First-principles data

Sc3Pd2PtIn3 (P-62m)
functional: r²SCAN
electronic density of states at the Fermi level N(E_F): 0.84 per eV per atom

LiYPt2Ge2 (P-3m1)
functional: r²SCAN
electronic density of states at the Fermi level N(E_F): 0.47 per eV per atom

Ni2Pd3Cu3 (Immm)
functional: r²SCAN
electronic density of states at the Fermi level N(E_F): 0.74 per eV per atom

PuGe3 (Pm-3m)
functional: r²SCAN
electronic density of states at the Fermi level N(E_F): 0.79 per eV per atom

Pd5Zn2In (I4/mmm)
functional: r²SCAN
electronic density of states at the Fermi level N(E_F): 0.28 per eV per atom

Pt2Cu2Au (Cmmm)
functional: r²SCAN
electronic density of states at the Fermi level N(E_F): 0.59 per eV per atom

Ca2MgCu4Ga3 (P-4m2)
functional: r²SCAN
electronic density of states at the Fermi level N(E_F): 0.45 per eV per atom

Rb4UNp3S8 (R-3m)
functional: r²SCAN+rVV10
electronic density of states at the Fermi level N(E_F): 0.049 per eV per atom

SrPt2P (P6_222)
functional: r²SCAN
electronic density of states at the Fermi level N(E_F): 0.41 per eV per atom

RuZn2Si (P63/mmc)
functional: r²SCAN
electronic density of states at the Fermi level N(E_F): 0.37 per eV per atom

Sr5Ca2 (C2/m)
functional: r²SCAN
electronic density of states at the Fermi level N(E_F): 0.90 per eV per atom

La2MgIn (P4/mmm)
functional: r²SCAN
electronic density of states at the Fermi level N(E_F): 0.86 per eV per atom

La7Y (Fm-3m)
functional: r²SCAN
electronic density of states at the Fermi level N(E_F): 1.64 per eV per atom

CuMn3O8 (R-3m)
functional: r²SCAN+U
electronic density of states at the Fermi level N(E_F): 0.031 per eV per atom

Ag2In (Cmcm)
functional: r²SCAN
electronic density of states at the Fermi level N(E_F): 0.27 per eV per atom

Sm9Sb5O5 (P4/n)
functional: r²SCAN
electronic density of states at the Fermi level N(E_F): 0.24 per eV per atom

Cr5B6 (Cmmm)
functional: r²SCAN
electronic density of states at the Fermi level N(E_F): 0.48 per eV per atom

SrZn2InGe (I4mm)
functional: r²SCAN
electronic density of states at the Fermi level N(E_F): 0.22 per eV per atom

Rb4CoH6 (Im-3m)
functional: r²SCAN
electronic density of states at the Fermi level N(E_F): 0.17 per eV per atom

La6P3TeS2 (C2/m)
functional: r²SCAN+rVV10
electronic density of states at the Fermi level N(E_F): 0.39 per eV per atom

La5As4Se (C2/m)
functional: r²SCAN+rVV10
electronic density of states at the Fermi level N(E_F): 0.24 per eV per atom

Rh3Ir (Cmmm)
functional: r²SCAN
electronic density of states at the Fermi level N(E_F): 1.16 per eV per atom

AgSnIrS3 (Cmcm)
functional: r²SCAN
electronic density of states at the Fermi level N(E_F): 0.058 per eV per atom

ScRu2Sn (P4/mmm)
functional: r²SCAN
electronic density of states at the Fermi level N(E_F): 0.46 per eV per atom

Ca3PdN (Pmma)
functional: r²SCAN
electronic density of states at the Fermi level N(E_F): 0.29 per eV per atom

Sr2Cu2Ga3 (C2/m)
functional: r²SCAN
electronic density of states at the Fermi level N(E_F): 0.38 per eV per atom

Fe13Co3 (P4/mmm)
functional: r²SCAN
electronic density of states at the Fermi level N(E_F): 0.45 per eV per atom

ZrCrAl5 (P4/mmm)
functional: r²SCAN
electronic density of states at the Fermi level N(E_F): 0.36 per eV per atom

dichromium carbide (Pbcn)
functional: r²SCAN
electronic density of states at the Fermi level N(E_F): 0.49 per eV per atom

Mn2N (C2/m)
functional: r²SCAN
electronic density of states at the Fermi level N(E_F): 0.30 per eV per atom

MgCrPd14 (P4/mmm)
functional: r²SCAN
electronic density of states at the Fermi level N(E_F): 1.30 per eV per atom

Sr8Pd3In4N5 (Immm)
functional: r²SCAN
electronic density of states at the Fermi level N(E_F): 0.43 per eV per atom